At the MACE-MPA-0 (machine-learned potential) level, WOs2Ga [P4/mmm] shows a unit cell volume (Z = 1) of 57.88 Å³.

According to r²SCAN, Ti₃V₂ [R-3m] has a unit cell volume (hexagonal axes, 15 atoms) of 234.1 Å³ and a volume per atom of 15.61 Å³.

At the PBEsol level, Sr4MgCr3O10 [I-4m2] shows a unit cell volume (36 atoms) of 452.6 Å³.

According to r²SCAN+U, V₂F₅ [P2₁/c] has a unit cell volume of 339.1 Å³, a number of formula units Z of 4 and a volume per atom of 12.11 Å³.

According to HSE06, PbIn2O4 [Fd-3m] has a unit cell volume of 853.7 Å³ and a number of formula units Z of 8.

At the r²SCAN level, W₃Sb₂O₁₂ [P-3m1] shows a unit cell volume of 302.9 Å³, a number of formula units Z of 1 and a volume per atom of 17.82 Å³.

According to r²SCANh, beta-manganese dioxide has a unit cell volume of 54.48 Å³ and a number of formula units Z of 2.

According to PBEsol, Ba₆MgAg [I4/mmm] has a unit cell volume (16 atoms) of 749.7 Å³ and a volume per atom of 46.86 Å³.

According to PET-MAD-S 1.6 (machine-learned potential), Ba4Mo2S7O [C2/m] has a unit cell volume of 656.5 Å³ and a number of formula units Z of 2.

At the MACE-MPA-0+D3(BJ) (machine-learned potential) level, In₅P₄As [I-4m2] shows a unit cell volume of 529.1 Å³ and a number of formula units Z of 2.

At the PBE+D3(BJ) level, Hf2ZrSSe5 [P3m1] shows a unit cell volume (9 atoms) of 214.5 Å³.

At the PET-MAD-S 1.6+D3(BJ) (machine-learned potential) level, Cd₂Hg₃Se₅ [R3m] shows a unit cell volume (hexagonal axes) of 867.4 Å³, a number of formula units Z of 3 and a volume per atom of 28.91 Å³.